Dy2O2IBr (space group P4mm, #99); r2SCAN+rVV10 (remark: 4f moments left out); total magnetic moment: 0.00 μB per formula unit
Co2NiRhAg4Cu8 (space group P4mm); LDA (remark: another spin order may be lower); total spin moment per formula unit: 2.77 μB
TaNb2Sb (space group P4/nmm, #129); r2SCAN+rVV10; total spin moment: 0.00 μB/formula unit
B2O3 (space group P21/m, #11); r2SCAN+rVV10; total magnetic moment per formula unit: 0.00 μB
Ca3CdAl6O12 (space group R3m, #160); r2SCAN; total spin moment: 0.00 μB per formula unit
MnFe8Pd2Ni (space group Pmm2, #25); HISS (remark: another spin order may be lower); net moment: 29.58 μB/formula unit
CrAsO4 (space group Cmcm, #63); HSEsol (remark: not the ground state); net moment per formula unit: 3.0 μB
La4CoPt3 (space group Pmm2); r2SCAN; magnetic moment: 0.00 μB/formula unit
Pd9Te (space group Cmmm); r2SCAN (remark: the magnetic order is undecided); total spin moment: 0.00 μB per formula unit
MnFe2Co3 (space group P-3m1, #164); r2SCAN; net magnetic moment per f.u.: 14.00 μ_B
NiIn(BO3)2 (space group P-1, #2); r2SCAN+U; magnetic moment: 0.00 μB per formula unit
Hf2Rh (space group Fd-3m, #227); r2SCAN+rVV10; net moment: 0.00 μB/formula unit